Formula, Space group, Method, Re εr at 633 nm wavelength, Imaginary part of the dielectric function at 633 nm
Ir2NiSc3, Cmmm, r2SCAN meta-GGA, -4.6, 10
Bi5La, Cmmm, r²SCAN+rVV10, -16, 26
RuTbGe, Pnma, r2SCAN meta-GGA, 2.6, 17
Zr5CS5, C2/m, r2SCAN meta-GGA, -2.5, 14
Hf3AsN, Cmcm, r2SCAN meta-GGA, -0.97, 20
Pd3CaSi2, P6/mmm, r2SCAN meta-GGA, -6.2, 10
TiZrAmEuO6, F-43m, r²SCAN+U, 4.3, 0.38
V3C2P, P63/mmc, r2SCAN meta-GGA, -5.6, 22
AgNiLaSi2, P4/nmm, r2SCAN meta-GGA, -0.01, 16
SnLi, P2/m, r2SCAN meta-GGA, -13, 18
CuPd4Ta, C2/m, r2SCAN meta-GGA, 5.4, 29
Ga2Au4Mg2Sr3, P-3m1, r2SCAN meta-GGA, -10, 16
Au4Pd3Zr, Immm, r2SCAN meta-GGA, 9.5, 33
La2SbN, P4/nmm, r²SCAN+rVV10, 12, 6.6
Ga4IrCa, Cmcm, r2SCAN meta-GGA, -9.0, 20
ordered CoGa0.5Al0.5, P4/mmm, r2SCAN meta-GGA, -0.49, 22
Ga4Ir2Ca3, C2/m, r2SCAN meta-GGA, -0.99, 12
Fe4TaHf, F-43m, r2SCAN meta-GGA, 1.8, 36
Ga11Sr3, Immm, r2SCAN meta-GGA, -5.1, 26
CuIrHf2, P21/m, r2SCAN meta-GGA, -0.34, 19
InZnHf4C2, P-6m2, r2SCAN meta-GGA, -0.19, 13
PtCa3Sr, Cmmm, r2SCAN meta-GGA, -7.6, 7.6
Ag3GeTe4, I-42m, r²SCAN+rVV10, 2.9, 5.2
Rh5Ba2Si4, Fmmm, r2SCAN meta-GGA, 0.58, 12
EuC10, Im-3, r2SCAN meta-GGA, 1.1, 15
InPd3Ca2Ge4, P-4m2, r2SCAN meta-GGA, -6.4, 10
SnIr2Zr2, P4/mbm, r2SCAN meta-GGA, 5.0, 20
Au2Y2Sr, P4/mbm, r2SCAN meta-GGA, -8.0, 12
Pa2AsON, P3m1, r2SCAN meta-GGA, 12, 5.2
Hf4Te5S, C2/m, r²SCAN+rVV10, 9.9, 24
Zr4RuZn3, P4/mmm, r2SCAN meta-GGA, 1.4, 26
InMg3, I4/mmm, r2SCAN meta-GGA, -33, 15